Calculated properties

Q: What does DFT-r2SCAN give for V2PdPt (space group Cmmm) (remark: metallic, and in good metals electrons carry most of the heat)?
A: The Pugh ratio (K/G) is 1.91, the longitudinal acoustic velocity is 5.27 km s⁻¹, the S-wave velocity V_S is 2.93 km s⁻¹, the average sound velocity is 3.26 km s⁻¹, the T_Debye is 401 K and the minimum lattice contribution to the thermal conductivity is 1.1 W/m·K.

Task: estimate the DFT-r2SCAN result for Sc₄PdCuGa₂ (space group R3̄m, #166) (remark: metallic, and in good metals electrons carry most of the heat).
Answer: Pugh ratio (K/G) 2.55, longitudinal acoustic velocity 5.14 km s⁻¹, S-wave velocity V_S 2.61 km s⁻¹, average sound velocity 2.92 km s⁻¹, T_Debye 331 K and minimum lattice contribution to the thermal conductivity 0.83 W/m·K

Q: What does DFT-r2SCAN give for La₄Rh₃Zn (space group Pmm2, #25) (remark: metallic, and in good metals electrons carry most of the heat)?
A: The Pugh ratio (K/G) is 5.10, the longitudinal acoustic velocity is 3.25 km s⁻¹, the S-wave velocity V_S is 1.28 km s⁻¹, the average sound velocity is 1.45 km s⁻¹, the T_Debye is 149 K and the minimum lattice contribution to the thermal conductivity is 0.38 W/m·K.

Task: estimate the DFT-r2SCAN result for PdCu₆Au (space group P6̄m2, #187) (remark: metallic, and in good metals electrons carry most of the heat).
Answer: Pugh ratio (K/G) 3.33, longitudinal acoustic velocity 4.54 km s⁻¹, S-wave velocity V_S 2.10 km s⁻¹, average sound velocity 2.37 km s⁻¹, T_Debye 302 K and minimum lattice contribution to the thermal conductivity 0.89 W/m·K

Task: estimate the DFT-r2SCAN result for Ce₃Ni₂B₂N₃ (space group I4/mmm, #139) (remark: metallic, and in good metals electrons carry most of the heat).
Answer: Pugh ratio (K/G) 1.72, longitudinal acoustic velocity 6.05 km s⁻¹, S-wave velocity V_S 3.46 km s⁻¹, average sound velocity 3.84 km s⁻¹, T_Debye 487 K and minimum lattice contribution to the thermal conductivity 1.3 W/m·K

Q: What does r2SCAN+U give for Ba4Y2Cu5FeO14 (space group Cmmm)?
A: The Pugh ratio (K/G) is 1.91, the longitudinal acoustic velocity is 5.76 km s⁻¹, the S-wave velocity V_S is 3.19 km s⁻¹, the average sound velocity is 3.56 km s⁻¹, the T_Debye is 447 K and the minimum lattice contribution to the thermal conductivity is 1.2 W/m·K.

Task: estimate the DFT-r2SCAN result for SrAl₂S₄ (space group Cccm, #66).
Answer: Pugh ratio (K/G) 1.60, longitudinal acoustic velocity 5.23 km s⁻¹, S-wave velocity V_S 3.05 km s⁻¹, average sound velocity 3.39 km s⁻¹, T_Debye 351 K and minimum lattice contribution to the thermal conductivity 0.76 W/m·K

Task: estimate the DFT-r2SCAN result for β-BaZrF₆.
Answer: Pugh ratio (K/G) 2.37, longitudinal acoustic velocity 4.60 km s⁻¹, S-wave velocity V_S 2.39 km s⁻¹, average sound velocity 2.67 km s⁻¹, T_Debye 323 K and minimum lattice contribution to the thermal conductivity 0.86 W/m·K